First-principles data

1. Ga2NbTi3N2 [#156]: r²SCAN+SOC N(E) within ~0.2 eV of EF 0.473 states/eV per atom
2. RhV [#65], under biaxial strain of -3% in the (001) plane, other dimensions fixed: PBEsol N(E) within ~0.2 eV of EF 0.730 states/eV per atom, ⟨vF⟩ 2.878 10⁵ m/s, strain energy per atom 49.55 meV/atom, average in-plane stress (σxx + σyy)/2 (tensile > 0) -21.48 GPa
3. Pt3Ge [#194], at the lattice parameters of Ni3Ge: MS-PBEl N(E) within ~0.2 eV of EF 0.440 states/eV per atom
4. SrCaMn4Ge4 [Cmmm]: HSE06 N(E) within ~0.2 eV of EF 0.293 states/eV per atom, spin polarisation of the electronic states near the Fermi level -34.03 %, largest atomic spin magnetic moment 4.315 μB